DFT results

Compound; Space group; System; Functional; Remark; Result
triclinic Cu2CdSnS2Se2; P1; -; HSE; -; computed band gap 0.91 eV
monoclinic AgCrO2F2; P2_1/m; -; r2SCAN+U; -; "field gradient Vzz (Ag) 4.25 ×10²¹ V/m²; field gradient's asymmetry (Ag) 0.24; field gradient Vzz (Cr) -3.61 ×10²¹ V/m²; field gradient's asymmetry (Cr) 0.23; quadrupole coupling size (Cr) 13.1 MHz; highest NQR line (Cr) 6.61 MHz"
monoclinic CaFe3Al9; C2/m; -; r²SCAN; -; net magnetic moment 0.39 μB/atom
V8N; P42/mnm; (100) surface, 12.9 Å film; r²SCAN; -; density of states within about 0.2 eV of the Fermi level 1.042 states/eV per atom
B2 LuZn; Pm-3m; -; GGA-PBEsol; -; formation energy -0.34 eV/atom
trigonal NiSeS; P3m1; -; r2SCAN+rVV10; -; "states at the Fermi level per eV per atom of its element (Ni 3d) 0.49; states at the Fermi level per eV per atom of its element (Se 4p) 0.38; states at the Fermi level per eV per atom of its element (S 3p) 0.32"
Ti3VAl2C2; P3m1; -; r²SCAN; -; "interband ε2 (0.5 eV) 49; interband ε2 (0.75 eV) 32; interband ε2 (1 eV) 28; interband ε2 (1.25 eV) 25; interband ε2 (1.5 eV) 20; interband ε2 (2 eV) 15"
monoclinic Pb3Sn3SeTe5; P2/m; -; r²SCAN; -; shortest distance between two atoms 3.095 Å
monoclinic ordered Ba1.5Sr0.5NF; Cm; -; r²SCAN; -; "hole mass (at 3° from the normal to the ab plane) 5.9 m_e; hole mass (along b) 8.1 m_e; hole mass (at 3° from a) 38 m_e"
ErSb/β-Ga2O3(001) interface; -; -; r2SCAN with HSE06 band edges; "this method failed its lab check; 4f levels left out"; "electron barrier -0.01 eV; hole barrier 4.20 eV"
rhombohedral Fr5CuBi2; R-3m; -; r2SCAN+rVV10; -; "electrons per atom (filled shells, Cu 3d) 9.8; band centre from the valence band top (filled shells, Cu 3d) -1.91 eV; electrons per atom (filled shells, Bi 6s) 1.8; band centre from the valence band top (filled shells, Bi 6s) -9.69 eV; electrons per atom (filled shells, Bi 6p) 4.6; band centre from the valence band top (filled shells, Bi 6p) -0.92 eV"
tetragonal ordered Sn0.75Ge0.25; P-4m2; (100) slab, 2 Sn termination above SnGe and, on the other side, SnGe termination above 2 Sn; r²SCAN; -; "mean surface energy 0.79 J/m²; mean tensile surface stress averaged over directions 0.0 N/m"
MnFeCo4GaSi; P4/mmm; -; r²SCAN; -; "largest atomic moment 3.05 μB; magnetisation 1.31 T; size of the spin polarisation at Fermi level 90 %; lead of parallel spins over the best other order 105 meV per magnetic atom"
Na4CeAc3S8; R-3m; -; r2SCAN+rVV10; -; "other spins edge below the valence band top 1.87 eV; other spins edge above the conduction band bottom 0.09 eV"
wurtzite-derived zinc silicon nitride; -; applied [100]–[010] shear of +5.4%; MACE-MPA-0 (machine-learned potential); -; "energy relative to the unstrained cell 11.84 meV/atom; shear stress 6.604 GPa"
α-Hf(HPO4)2·H2O; -; -; r2SCAN+rVV10; -; "gap slope with pressure -14.3 meV/GPa; computed gap slope with log volume 0.35 eV; computed least direct gap slope with log volume 0.06 eV; hydrostatic bulk modulus 24.1 GPa"